According to r2SCAN, YPdAl4Ge2 in R-3m has a plasma frequency ω_p of 3.76 eV, an RMS Fermi velocity of 7.32 ×10⁵ m/s, a λ × ρ_0 of 27.7 ×10⁻¹⁶ Ω m², a minimum plasma energy ħω_p of 2.57 eV, an ω_p,max of 4.23 eV and a resistivity × MFP along the best axis of 21.2 ×10⁻¹⁶ Ω m².
At the r2SCAN level, La2Pd4Ga3Sn in P-4m2, No. 115 shows a plasma frequency ω_p of 4.22 eV, an RMS Fermi velocity of 4.92 ×10⁵ m/s, a λ × ρ_0 of 14.7 ×10⁻¹⁶ Ω m², a minimum plasma energy ħω_p of 2.98 eV, an ω_p,max of 4.72 eV and a resistivity × MFP along the best axis of 11.6 ×10⁻¹⁶ Ω m².
According to r2SCAN, CaNi5P2 in Immm, No. 71 has a plasma frequency ω_p of 3.17 eV, an RMS Fermi velocity of 2.84 ×10⁵ m/s, a λ × ρ_0 of 15.7 ×10⁻¹⁶ Ω m², a minimum plasma energy ħω_p of 3.04 eV, an ω_p,max of 3.38 eV and a resistivity × MFP along the best axis of 15.3 ×10⁻¹⁶ Ω m².
At the r2SCAN level, ScRu2In in Fm-3m, No. 225 shows a plasma frequency ω_p of 5.03 eV, an RMS Fermi velocity of 3.61 ×10⁵ m/s, a λ × ρ_0 of 7.61 ×10⁻¹⁶ Ω m² and a degree of spin polarization of the current of -7 %.
According to r2SCAN, Mg4ZrAg in P4/mmm has a plasma frequency ω_p of 4.54 eV, an RMS Fermi velocity of 6.01 ×10⁵ m/s, a λ × ρ_0 of 15.1 ×10⁻¹⁶ Ω m², a minimum plasma energy ħω_p of 2.80 eV, an ω_p,max of 5.19 eV and a resistivity × MFP along the best axis of 11.5 ×10⁻¹⁶ Ω m².
According to r2SCAN, ScTiAl6 in P4/mmm, No. 123 has a plasma frequency ω_p of 5.06 eV, an RMS Fermi velocity of 6.79 ×10⁵ m/s, a λ × ρ_0 of 15.0 ×10⁻¹⁶ Ω m², a minimum plasma energy ħω_p of 5.04 eV, an ω_p,max of 5.08 eV and a resistivity × MFP along the best axis of 14.6 ×10⁻¹⁶ Ω m².
According to r2SCAN, Pd3Au2Bi in Cmmm has a plasma frequency ω_p of 4.48 eV, an RMS Fermi velocity of 5.87 ×10⁵ m/s, a λ × ρ_0 of 15.6 ×10⁻¹⁶ Ω m², a minimum plasma energy ħω_p of 3.66 eV, an ω_p,max of 5.43 eV and a resistivity × MFP along the best axis of 11.2 ×10⁻¹⁶ Ω m².
According to r2SCAN, NbNiB3 in Cmcm, No. 63 has a plasma frequency ω_p of 3.78 eV, an RMS Fermi velocity of 3.12 ×10⁵ m/s, a λ × ρ_0 of 14.1 ×10⁻¹⁶ Ω m², a minimum plasma energy ħω_p of 3.35 eV, an ω_p,max of 4.07 eV and a resistivity × MFP along the best axis of 12.8 ×10⁻¹⁶ Ω m².